{"compound": "Ti₂V₃C₄", "space_group": "C2/m, no. 12", "system": "at 8 GPa", "method": "r²SCAN", "minimum optical phonon frequency ω_min at the Γ point (imaginary modes negative) [1/cm]": 231.3}
{"compound": "Zr₃US₄Se₄", "space_group": "Pm, no. 6", "method": "HSE12s", "remark": "doubtful: it includes the strain energy of another functional's geometry", "alloy formation enthalpy from the Pnma parent compounds USSe and ZrSSe [meV atom⁻¹]": 22.27}